- CaAu2(CN)4 [C2/m, #12]: r²SCAN unit cell volume 407.9 Å³, number of atoms in the cell 22, volume per atom 18.54 Å³
- Pt4Au5 [I4/mmm]: vdW-DF-cx unit cell volume (Z = 2) 291.4 Å³, volume per atom 16.19 Å³
- Ir4Ga3Ge [P4/mmm, #123]: r²SCAN-L unit cell volume (Z = 1) 114.5 Å³
- AgVS2 [R3m, #160]: PET-OMat-S (machine-learned potential) cell volume (hexagonal axes) 203.3 Å³, number of formula units Z 3, volume per atom 16.94 Å³
- SrZn2P2 [I4/mmm, #139]: PET-OMat-S (machine-learned potential) unit cell volume (Z = 2) 203.5 Å³
- Ba2MnAlO5 [Imma, #74]: PBE+U unit cell volume (36 atoms) 533.2 Å³
- HfV5Nb2Co4 [I4/mmm, #139]: GGA-PBEsol conventional cell volume 324.0 Å³, number of formula units Z 2, volume per atom 13.50 Å³
- CaPdH2 [P4/mmm, #123]: r²SCAN+rVV10 volume of the conventional unit cell (4 atoms) 47.36 Å³
- Pb2CGe [R3m]: GGA-PBEsol cell volume (hexagonal axes, 12 atoms) 296.9 Å³
- Rb4NaAgLi2Te4 [I-42m, #121]: PET-OMat-S (machine-learned potential) unit-cell volume 830.8 Å³, number of atoms in the cell 24
- LiAgPbI4 [Imma, #74]: r²SCAN+rVV10 unit cell volume (28 atoms) 1007 Å³
- ZrHfSiGe [Pmm2, #25]: LDA unit cell volume 140.1 Å³, number of formula units Z 2
- LiAgGe2 [P-6m2]: optPBE-vdW volume of the unit cell 135.1 Å³, number of atoms in the cell 4
- MoReSi4 [P4/mmm, #123]: r²SCAN unit-cell volume 79.08 Å³, number of formula units Z 1
- Mn2AgHg [Fm-3m, #225]: r²SCAN conventional cell volume (Z = 4) 277.3 Å³
- La [I4/mmm, #139]: N12 unit cell volume 73.57 Å³, number of atoms in the cell 2
- V6Pd2CuAu [Amm2, #38]: r²SCAN+SOC unit-cell volume (20 atoms) 276.1 Å³
- MoSi2C3 [Imm2, #44]: GGA-PBEsol unit cell volume 133.6 Å³, number of formula units Z 2
- WTi3O8 [C2/m, #12]: MACE-MPA-0 (machine-learned potential) cell volume 267.4 Å³, number of atoms in the cell 24
- rhombohedral KNbO3 [R3m]: GGA-PBEsol volume of the conventional unit cell (hexagonal axes) 192.7 Å³, number of atoms in the cell 15, volume per atom 12.84 Å³
- Li2AgAuP4 [P1, #1]: PBEsol0 cell volume 137.6 Å³, number of atoms in the cell 8
- MgHfN2 [R-3m, #166]: GGA-PBEsol unit cell volume (hexagonal axes, 12 atoms) 133.8 Å³
- HfB [Cmcm, #63]: PET-OMAD-S (machine-learned potential) conventional cell volume (8 atoms) 101.7 Å³
- Ge2InGaTe5 [P3m1]: LDA cell volume V 242.1 Å³, number of atoms in the cell 9
- CdCl2 [R-3m, #166]: PBE0 volume of the unit cell (hexagonal axes, Z = 3) 262.2 Å³
- Janus SnSSe [P3m1, #156]: rev-vdW-DF2 volume of the unit cell (3 atoms) 73.88 Å³
- CaSrSb [I4/mmm, #139]: MS-PBEl conventional cell volume (12 atoms) 433.6 Å³, volume per atom 36.14 Å³
- Ag3AuSe2 [R32, #155]: r²SCAN+SOC cell volume V (hexagonal axes, Z = 3) 400.9 Å³
- VSTe [I2_12_12_1, #24]: MACE-MPA-0 (machine-learned potential) cell volume V 346.7 Å³, number of atoms in the cell 12, volume per atom 28.89 Å³
- CaGa2Sb [P4/mmm, #123]: GGA-PBEsol conventional cell volume (Z = 1) 88.69 Å³
- C2As4O4Se3 [C2/c]: HSE06+D3 cell volume V (52 atoms) 1132 Å³
- BaNiF4 [Cmc21]: HSE06 cell volume 356.9 Å³, number of formula units Z 4